Simulation summary

At the r2SCAN+U level, tusionite (MnSn(BO3)2) (temperature: 300) shows a share of the heat-carrying phonons' scattering that is by four-phonon collisions at 300 K by the Boltzmann equation in r2SCAN+U of 4.4 % and a free path beyond which half of the heat is carried at 300 K by the Boltzmann equation in r2SCAN+U of 50.6 nm.